Task: estimate the r²SCAN result for Al<sub>5</sub>Rh<sub>4</sub>Ru (P4/mmm, no. 123).
Answer: conventional cell volume (Z = 1) 132.0 Å³ and volume per atom 13.20 Å³

Task: estimate the r²SCAN result for CaPb<sub>3</sub>Te<sub>4</sub> (Cmmm, no. 65).
Answer: conventional cell volume (16 atoms) 551.1 Å³

Q: What does MACE-MPA-0+D3(BJ) (machine-learned potential) give for SnGeS2Se2 (Pm)?
A: The conventional cell volume is 135.1 Å³ and the number of formula units Z is 1.

Task: estimate the GGA-PBE result for w-BN (P63mc).
Answer: conventional cell volume (Z = 2) 23.89 Å³ and volume per atom 5.973 Å³

Task: estimate the r²SCAN result for CuAlSn2 (P21).
Answer: conventional cell volume (Z = 20) 1934 Å³ and volume per atom 24.17 Å³

Q: What does r²SCAN give for MgRh<sub>2</sub>Sn (P4/mmm, no. 123)?
A: The conventional cell volume is 62.28 Å³ and the number of formula units Z is 1.

Task: estimate the PET-OMAD-S+D3(BJ) (machine-learned potential) result for Br<sub>6</sub>K<sub>5</sub>Rb (Cm, no. 8).
Answer: conventional cell volume 809.5 Å³, number of formula units Z 2 and volume per atom 33.73 Å³

Q: What does MACE-MPA-0 (machine-learned potential) give for Ir<sub>3</sub>Nb<sub>2</sub>Zn (P4/mmm, no. 123)?
A: The conventional cell volume (6 atoms) is 93.15 Å³.

Q: What does r2SCAN+rVV10 give for 6H-CdI2 (P-3m1)?
A: The conventional cell volume is 323.2 Å³, the number of formula units Z is 3 and the volume per atom is 35.91 Å³.

Q: What does PET-OMAD-S (machine-learned potential) give for BaHfWN4 (P21/m)?
A: The conventional cell volume is 231.7 Å³ and the number of atoms in the cell is 14.

Q: What does GGA-PBEsol give for NbNi<sub>7</sub> (Fm-3m, no. 225)?
A: The conventional cell volume (32 atoms) is 357.4 Å³ and the volume per atom is 11.17 Å³.

Task: estimate the PET-OMAD-S (machine-learned potential) result for MgIrAgIn (F-43m).
Answer: conventional cell volume (Z = 4) 267.6 Å³

Task: estimate the PET-OMAD-S (machine-learned potential) result for N<sub>5</sub>NbTi<sub>4</sub> (Fmmm, no. 69).
Answer: conventional cell volume 382.2 Å³ and number of atoms in the cell 40

Task: estimate the rigid-ion Morse (force field) result for MgO<sub>2</sub>Zn (P3m1, no. 156).
Answer: conventional cell volume 47.37 Å³, number of formula units Z 1 and volume per atom 11.84 Å³

Q: What does vdW-DF2 give for ordered SrSb<sub>2.5</sub>As<sub>0.5</sub> (Cm, no. 8)?
A: The conventional cell volume is 583.6 Å³ and the number of atoms in the cell is 16.

Task: estimate the r²SCAN result for novgorodovaite (CaCH<sub>2</sub>O<sub>3</sub>Cl).
Answer: conventional cell volume (Z = 4) 376.0 Å³ and volume per atom 11.75 Å³

Q: What does r²SCAN give for Li5Ag2CuMg4Ge4Te16 (P-4)?
A: The conventional cell volume is 1000 Å³, the number of atoms in the cell is 32 and the volume per atom is 31.26 Å³.

Task: estimate the r²SCAN result for CuLaO<sub>8</sub>SSe (P3m1, no. 156).
Answer: conventional cell volume (Z = 1) 170.4 Å³

Q: What does PBE+U give for CaCo2O3 (Pmmn)?
A: The conventional cell volume is 159.0 Å³ and the number of atoms in the cell is 12.

Task: estimate the MACE-MPA-0 (machine-learned potential) result for Ga<sub>2</sub>Zr (P6/mmm, no. 191).
Answer: conventional cell volume (3 atoms) 52.53 Å³

Task: estimate the r²SCAN result for CuGa<sub>5</sub>Se<sub>8</sub> (P-42m, no. 111).
Answer: conventional cell volume 334.6 Å³, number of atoms in the cell 14 and volume per atom 23.90 Å³

Q: What does r2SCAN+SOC give for AlIn<sub>4</sub>PSb<sub>4</sub> (I-4m2, no. 119)?
A: The conventional cell volume is 638.9 Å³ and the number of formula units Z is 2.

Q: What does r²SCAN give for B<sub>4</sub>Co<sub>3</sub>FeY<sub>2</sub> (C222, no. 21)?
A: The conventional cell volume is 237.7 Å³ and the number of formula units Z is 2.

Task: estimate the r²SCAN result for CdMgP<sub>4</sub>Si<sub>2</sub> (I-4, no. 82).
Answer: conventional cell volume 336.7 Å³ and number of formula units Z 2

Task: estimate the r²SCAN result for Au<sub>6</sub>Ge<sub>2</sub>Sb (C2/m, no. 12).
Answer: conventional cell volume 358.9 Å³, number of formula units Z 2 and volume per atom 19.94 Å³

Task: estimate the MACE-MPA-0 (machine-learned potential) result for RuMo (R-3m).
Answer: conventional cell volume (hexagonal axes, Z = 3) 89.59 Å³

Task: estimate the LDA result for S<sub>4</sub>V<sub>5</sub> (I4/m, no. 87).
Answer: conventional cell volume (18 atoms) 238.5 Å³ and volume per atom 13.25 Å³

Q: What does PET-OMAD-S (machine-learned potential) give for Cu<sub>2</sub>HgPbSe<sub>2</sub>Te<sub>2</sub> (Fmm2, no. 42)?
A: The conventional cell volume (32 atoms) is 882.5 Å³ and the volume per atom is 27.58 Å³.

Task: estimate the PET-OMat-S (machine-learned potential) result for ordered TiSi<sub>0.5</sub>Ge<sub>1.5</sub> (Cm, no. 8).
Answer: conventional cell volume 213.9 Å³ and number of atoms in the cell 12

Q: What does r²SCAN give for Sb<sub>2</sub>Se<sub>5</sub>Sn<sub>2</sub> (Cm, no. 8)?
A: The conventional cell volume (Z = 2) is 518.7 Å³ and the volume per atom is 28.82 Å³.

Task: estimate the GGA-PBEsol result for ordered Ga<sub>0.5</sub>Al<sub>0.5</sub>P (Pm, no. 6).
Answer: conventional cell volume 324.6 Å³ and number of atoms in the cell 16

Q: What does r2SCAN+rVV10 give for AgSe<sub>7</sub>Te<sub>4</sub> (Cm, no. 8)?
A: The conventional cell volume is 655.0 Å³ and the number of formula units Z is 2.